Computed values

compound, space group, system, theory, remark, result
CeInSiS4, P-1, -, r2SCAN+rVV10, -, largest magnetic moment from the spin density integrated over an atomic sphere 0.99 μB
monoclinic Ga2O3, -, Al_Ga–Ti_Ga center, HSE06 hybrid DFT, shallow levels aren't counted, highest stable q 1 e; most negative thermodynamically stable charge state 0 e